Computed values

Within PET-OMat-S (machine-learned potential), Mg6Te5S (space group P31m) is found to have a unit cell volume of 387.3 Å³, a number of atoms in the cell of 12 and a volume per atom of 32.27 Å³.
C11b HfPd₂ was studied in PET-OMAD-S (machine-learned potential), where its unit cell volume equals 98.92 Å³ and its number of formula units Z equals 2.
Within DFT (PBEsol), Sc₆Te₂Se (space group No. 12) is found to have a unit cell volume of 395.2 Å³, a number of formula units Z of 2 and a volume per atom of 21.95 Å³.
Rb₂InBiI₆ (space group No. 225) was studied in DFT (PBEsol), where its unit cell volume (Z = 4) equals 1881 Å³.
HfAuGa (space group No. 216) was studied in DFT (r2SCAN), where its unit cell volume (Z = 4) equals 239.8 Å³.
ScCo₂Ge₂ (space group No. 139) was studied in DFT (r2SCAN), where its unit cell volume (Z = 2) equals 145.8 Å³ and its volume per atom equals 14.58 Å³.
Within r2SCAN+rVV10, Sc4InTe6 (space group Cmcm) is found to have a unit cell volume (44 atoms) of 1250 Å³ and a volume per atom of 28.42 Å³.
Within DFT (r2SCAN), NiPd5C2 (space group C2) is found to have a unit cell volume (16 atoms) of 201.8 Å³.
Within r2SCAN+D4, ordered PSe₀.₅S₀.₅ (space group No. 40) is found to have a unit cell volume of 1060 Å³ and a number of atoms in the cell of 32.
AgTl₄AlSe₈ (space group No. 111) was studied in SevenNet-l3i5 (machine-learned potential), where its unit cell volume equals 437.7 Å³ and its number of atoms in the cell equals 14.
Within DFT (r2SCAN), LaAsP₄ (space group No. 11) is found to have a unit cell volume of 276.8 Å³ and a number of atoms in the cell of 12.
Ba₂SiO₃(CO₃) (space group No. 4) was studied in DFT (r2SCAN), where its unit cell volume (Z = 2) equals 312.4 Å³.